DFT results

compound; space group; functional; result
Sc5AsS4; Immm; DFT-r2SCAN; "superconducting pairing gap 0.54 meV; superconducting gap spread 71 %; London magnetic penetration depth 46 nm; superconducting coherence length 160 nm; Sommerfeld constant γ including the electron-phonon factor (1 + λ) 18 mJ/(K² mol of formula units); density of states at the Fermi level for both spins 0.47 per eV per atom"
Hf2NbC3; P-3m1; PBEsol + spin-orbit coupling; "superconducting pairing gap 0.25 meV; superconducting gap spread 33 %; London magnetic penetration depth 51 nm; superconducting coherence length 350 nm; Sommerfeld constant γ including the electron-phonon factor (1 + λ) 5.6 mJ/(K² mol of formula units); density of states at the Fermi level for both spins 0.27 per eV per atom"
HfB12; Fm-3m; PBEsol + spin-orbit coupling; "superconducting pairing gap 0.58 meV; superconducting gap spread 10 %; London magnetic penetration depth 39 nm; superconducting coherence length 250 nm; Sommerfeld constant γ including the electron-phonon factor (1 + λ) 5.0 mJ/(K² mol of formula units); density of states at the Fermi level for both spins 0.10 per eV per atom"
Nb3Al3C; Fd-3m; DFT-r2SCAN; "superconducting pairing gap 0.35 meV; superconducting gap spread 67 %; London magnetic penetration depth 91 nm; superconducting coherence length 120 nm; Sommerfeld constant γ including the electron-phonon factor (1 + λ) 10 mJ/(K² mol of formula units); density of states at the Fermi level for both spins 0.41 per eV per atom"
Y2Sc2O; P4/mmm; DFT-r2SCAN; "superconducting pairing gap 0.24 meV; superconducting gap spread 73 %; London magnetic penetration depth 73 nm; superconducting coherence length 170 nm; Sommerfeld constant γ including the electron-phonon factor (1 + λ) 19 mJ/(K² mol of formula units); density of states at the Fermi level for both spins 1.03 per eV per atom"
Ag4Zn5; I4/mmm; DFT-r2SCAN; "superconducting pairing gap 0.029 meV; London magnetic penetration depth 26 nm; superconducting coherence length 7200 nm; Sommerfeld constant γ including the electron-phonon factor (1 + λ) 7.4 mJ/(K² mol of formula units); density of states at the Fermi level for both spins 0.25 per eV per atom; plasma frequency 9.0 eV"
YNiC2; Amm2; DFT-r2SCAN; "superconducting pairing gap 0.32 meV; superconducting gap spread 40 %; London magnetic penetration depth 76 nm; superconducting coherence length 180 nm; Sommerfeld constant γ including the electron-phonon factor (1 + λ) 3.8 mJ/(K² mol of formula units); density of states at the Fermi level for both spins 0.26 per eV per atom"
Nb3S2; I4/mmm; DFT-r2SCAN; "superconducting pairing gap 0.24 meV; superconducting gap spread 120 %; London magnetic penetration depth 58 nm; superconducting coherence length 320 nm; Sommerfeld constant γ including the electron-phonon factor (1 + λ) 7.1 mJ/(K² mol of formula units); density of states at the Fermi level for both spins 0.40 per eV per atom"
Sc6Rh7Al16; Fm-3m; DFT-r2SCAN; "superconducting pairing gap 0.036 meV; London magnetic penetration depth 110 nm; superconducting coherence length 1200 nm; Sommerfeld constant γ including the electron-phonon factor (1 + λ) 34 mJ/(K² mol of formula units); density of states at the Fermi level for both spins 0.36 per eV per atom; plasma frequency 2.2 eV"
La4RuRh2; C2/m; DFT-r2SCAN; "superconducting pairing gap 0.025 meV; London magnetic penetration depth 89 nm; superconducting coherence length 2300 nm; Sommerfeld constant γ including the electron-phonon factor (1 + λ) 11 mJ/(K² mol of formula units); density of states at the Fermi level for both spins 0.46 per eV per atom; plasma frequency 2.6 eV"
La3Ga; Pm-3m; DFT-r2SCAN; "superconducting pairing gap 3.8 meV; superconducting gap spread 16 %; London magnetic penetration depth 100 nm; superconducting coherence length 4.1 nm; Sommerfeld constant γ including the electron-phonon factor (1 + λ) 74 mJ/(K² mol of formula units); density of states at the Fermi level for both spins 1.63 per eV per atom"
Sn2Se3; P-3m1; DFT-r2SCAN; "superconducting pairing gap 0.42 meV; superconducting gap spread 59 %; London magnetic penetration depth 100 nm; superconducting coherence length 130 nm; Sommerfeld constant γ including the electron-phonon factor (1 + λ) 6.3 mJ/(K² mol of formula units); density of states at the Fermi level for both spins 0.31 per eV per atom"
Re3N; P-6m2; PBEsol + spin-orbit coupling; "superconducting pairing gap 0.18 meV; superconducting gap spread 54 %; London magnetic penetration depth 39 nm; superconducting coherence length 490 nm; Sommerfeld constant γ including the electron-phonon factor (1 + λ) 6.1 mJ/(K² mol of formula units); density of states at the Fermi level for both spins 0.44 per eV per atom"
Re3As7; Im-3m; DFT-r2SCAN; "superconducting pairing gap 3.0 meV; superconducting gap spread 21 %; London magnetic penetration depth 180 nm; superconducting coherence length 4.9 nm; Sommerfeld constant γ including the electron-phonon factor (1 + λ) 40 mJ/(K² mol of formula units); density of states at the Fermi level for both spins 0.73 per eV per atom"
LaOsSi3; I4mm; PBEsol + spin-orbit coupling; "superconducting pairing gap 0.14 meV; superconducting gap spread 46 %; London magnetic penetration depth 61 nm; superconducting coherence length 530 nm; Sommerfeld constant γ including the electron-phonon factor (1 + λ) 7.2 mJ/(K² mol of formula units); density of states at the Fermi level for both spins 0.42 per eV per atom"
Ti5P3; Pnma; DFT-PBEsol; "superconducting pairing gap 0.41 meV; superconducting gap spread 35 %; London magnetic penetration depth 140 nm; superconducting coherence length 57 nm; Sommerfeld constant γ including the electron-phonon factor (1 + λ) 18 mJ/(K² mol of formula units); density of states at the Fermi level for both spins 0.61 per eV per atom"